Simulation summary

Calculations on LaAuAl4Si2 (space group R-3m) with r2SCAN yield an average Bader charge of La of 1.45 e, an average Bader charge of Au of -3.94 e, an average Bader charge of Al of 1.85 e and an average Bader charge of Si of -2.45 e. Calculations on conduction-band electrons in BaCaSiS4 (space group P21/m, No. 11) with r²SCAN + SOC yield a highest power factor normalised by the relaxation time at room temperature of 4.2 ×10¹⁰ W/(m K² s), a highest power factor normalised by the relaxation time at 600 K of 12 ×10¹⁰ W/(m K² s) and a highest power factor normalised by the relaxation time at 900 K of 23 ×10¹⁰ W/(m K² s). With PET-OMAD-S (machine-learned potential), we obtain for Zr2CoNi (space group Amm2, No. 38) (ε_[001] = -2%, uniaxial) a volume per atom of 15.8 A^3/atom. With r²SCAN+rVV10 with HSE06 band edges, we obtain for P63/mmc Ru(0001) on P42/mnm MgTa2O6(101) (remark: this method failed a lab check: a barrier's change between two metals on one substrate) an n-type SBH of 0.91 eV and a p-type SBH of 3.53 eV.